DFT results

Q: What does DFT-HSE06 give for the (10-10) face of silver hexacyanocobaltate(III) (Ag3Co(CN)6) (space group #162) (half a layer of Ag termination above 2 N, from the bulk band edges)?
A: The surface ionization energy is 7.39 eV.

Task: estimate the DFT-HSE06 result for α-terbium disilicate(001) surface (O termination above 2 O, from the bulk band edges) (remark: 4f levels left out).
Answer: surface ionization energy 7.35 eV